Computed values

With PET-MAD-S 1.6 (machine-learned potential), we obtain for Au2BiSn [P-6m2] a unit cell volume (4 atoms) of 97.00 Å³.
Calculations on HfRuFeAl [F-43m] with PBEsol yield a conventional cell volume (Z = 4) of 226.6 Å³.
Calculations on NaCu4Se4 [P-3m1] with r2SCAN yield a volume of the unit cell of 174.5 Å³ and a number of formula units Z of 1.
Calculations on Mn2Sc2Se5 [P2/c] with r²SCAN+rVV10 yield a cell volume of 1580 Å³, a number of formula units Z of 8 and a volume per atom of 21.95 Å³.
With PBE, we obtain for 3R-AgRhO2 a unit-cell volume (hexagonal axes, Z = 3) of 158.8 Å³.
Calculations on Ge7C [P-43m] with GFN1-xTB (tight binding) yield a unit cell volume of 170.1 Å³ and a number of formula units Z of 1.
Calculations on Ga6P4AsSb [P3m1] with HISS yield a volume of the conventional unit cell of 260.0 Å³ and a number of atoms in the cell of 12.
Calculations on TiGeO4 [P2/c] with r²SCAN+D3(BJ)-ATM yield a volume of the unit cell (12 atoms) of 115.6 Å³.